Computed values

With r²SCAN+rVV10, we obtain for CdZnSn2Sb4 (I-4) a vibrational entropy S_vib at T = 50 K of 65.6 J/(mol K), a vibrational entropy S_vib at T = 100 K of 149.6 J/(mol K), a vibrational entropy S_vib at T = 200 K of 268.0 J/(mol K), a vibrational entropy S_vib at T = 298 K of 344.0 J/(mol K), a vibrational entropy S_vib at T = 600 K of 480.8 J/(mol K) and a vibrational entropy S_vib at T = 1000 K of 582.4 J/(mol K).

With DFT (r2SCAN), we obtain for MgTiIrAl (F-43m) a vibrational entropy S_vib at T = 50 K of 6.8 J/(mol K), a vibrational entropy S_vib at T = 100 K of 27.2 J/(mol K), a vibrational entropy S_vib at T = 200 K of 70.0 J/(mol K), a vibrational entropy S_vib at T = 298 K of 103.2 J/(mol K), a vibrational entropy S_vib at T = 600 K of 168.4 J/(mol K) and a vibrational entropy S_vib at T = 1000 K of 218.4 J/(mol K).

Calculations on CsCr(CO3)2 (R-3) with r²SCAN+U yield a vibrational entropy S_vib at T = 50 K of 21 J/(mol K), a vibrational entropy S_vib at T = 100 K of 56 J/(mol K), a vibrational entropy S_vib at T = 200 K of 123 J/(mol K), a vibrational entropy S_vib at T = 298 K of 179 J/(mol K), a vibrational entropy S_vib at T = 600 K of 305 J/(mol K) and a vibrational entropy S_vib at T = 1000 K of 417 J/(mol K).

With DFT (r2SCAN), we obtain for Sc3Ni20B6 (Fm-3m) a vibrational entropy S_vib at T = 50 K of 26 J/(mol K), a vibrational entropy S_vib at T = 100 K of 151 J/(mol K), a vibrational entropy S_vib at T = 200 K of 441 J/(mol K), a vibrational entropy S_vib at T = 298 K of 670 J/(mol K), a vibrational entropy S_vib at T = 600 K of 1131 J/(mol K) and a vibrational entropy S_vib at T = 1000 K of 1494 J/(mol K).

With r²SCAN+U+rVV10, we obtain for CoAl2Cl8 (C2/c) a vibrational entropy S_vib at T = 50 K of 50 J/(mol K), a vibrational entropy S_vib at T = 100 K of 133 J/(mol K), a vibrational entropy S_vib at T = 200 K of 264 J/(mol K), a vibrational entropy S_vib at T = 298 K of 358 J/(mol K), a vibrational entropy S_vib at T = 600 K of 537 J/(mol K) and a vibrational entropy S_vib at T = 1000 K of 674 J/(mol K).

Calculations on CsEr6CI12 (R-3) with r²SCAN+rVV10 yield a vibrational entropy S_vib at T = 50 K of 210 J/(mol K), a vibrational entropy S_vib at T = 100 K of 460 J/(mol K), a vibrational entropy S_vib at T = 200 K of 772 J/(mol K), a vibrational entropy S_vib at T = 298 K of 964 J/(mol K), a vibrational entropy S_vib at T = 600 K of 1308 J/(mol K) and a vibrational entropy S_vib at T = 1000 K of 1562 J/(mol K).

Calculations on Y3BiRu4O14 (R-3m) with DFT (r2SCAN) yield a vibrational entropy S_vib at T = 50 K of 29 J/(mol K), a vibrational entropy S_vib at T = 100 K of 106 J/(mol K), a vibrational entropy S_vib at T = 200 K of 282 J/(mol K), a vibrational entropy S_vib at T = 298 K of 436 J/(mol K), a vibrational entropy S_vib at T = 600 K of 770 J/(mol K) and a vibrational entropy S_vib at T = 1000 K of 1038 J/(mol K).

Calculations on β-Mg3As2 (P-3m1) with DFT (r2SCAN) yield a vibrational entropy S_vib at T = 50 K of 13.5 J/(mol K), a vibrational entropy S_vib at T = 100 K of 49.0 J/(mol K), a vibrational entropy S_vib at T = 200 K of 111.5 J/(mol K), a vibrational entropy S_vib at T = 298 K of 156.0 J/(mol K), a vibrational entropy S_vib at T = 600 K of 239.5 J/(mol K) and a vibrational entropy S_vib at T = 1000 K of 302.5 J/(mol K).

Calculations on BiInTe (Pnma) with r²SCAN+rVV10 yield a vibrational entropy S_vib at T = 50 K of 33.3 J/(mol K), a vibrational entropy S_vib at T = 100 K of 70.8 J/(mol K), a vibrational entropy S_vib at T = 200 K of 117.9 J/(mol K), a vibrational entropy S_vib at T = 298 K of 146.7 J/(mol K), a vibrational entropy S_vib at T = 600 K of 198.3 J/(mol K) and a vibrational entropy S_vib at T = 1000 K of 236.4 J/(mol K).

Measurements on Li2BeF4 (R-3) find a standard entropy of 130.6 J/(mol K) (298 K). Calculations on phenakite-type Li2BeF4 with DFT (r2SCAN) yield a vibrational entropy S_vib at T = 50 K of 8.4 J/(mol K), a vibrational entropy S_vib at T = 100 K of 30.8 J/(mol K), a vibrational entropy S_vib at T = 200 K of 80.5 J/(mol K), a vibrational entropy S_vib at T = 298 K of 125.3 J/(mol K), a vibrational entropy S_vib at T = 600 K of 226.8 J/(mol K) and a vibrational entropy S_vib at T = 1000 K of 310.8 J/(mol K).

Calculations on SrZrSi2O7 (P21/c) with DFT (r2SCAN) yield a vibrational entropy S_vib at T = 50 K of 12 J/(mol K), a vibrational entropy S_vib at T = 100 K of 48 J/(mol K), a vibrational entropy S_vib at T = 200 K of 125 J/(mol K), a vibrational entropy S_vib at T = 298 K of 192 J/(mol K), a vibrational entropy S_vib at T = 600 K of 344 J/(mol K) and a vibrational entropy S_vib at T = 1000 K of 474 J/(mol K).

Calculations on Mg2FeAsO6 (R3) with r²SCAN+U yield a vibrational entropy S_vib at T = 50 K of 3 J/(mol K), a vibrational entropy S_vib at T = 100 K of 21 J/(mol K), a vibrational entropy S_vib at T = 200 K of 83 J/(mol K), a vibrational entropy S_vib at T = 298 K of 145 J/(mol K), a vibrational entropy S_vib at T = 600 K of 290 J/(mol K) and a vibrational entropy S_vib at T = 1000 K of 411 J/(mol K).